formula & space group & functional & remark & net magnetic moment [μB/formula unit] \\
\hline
OsRuTe4 & P2/m & r²SCAN+rVV10 & - & 0.00 \\
KPdRbS6 & C2/m & r²SCAN+rVV10 & - & 0.00 \\
Ge2Pt2Zn & P-3m1 & r²SCAN & - & 0.00 \\
Br5CaClMn & P1 & r²SCANh & another spin order may be lower & 3.00 \\